Calculated properties

Crystal	Space group	Theory	Formation energy per atom [eV/atom]
Au8Li intermetallic	#139	DFT-LDA	-0.17
CaAl2C2	P-3m1	DFT (r2SCAN)	-0.36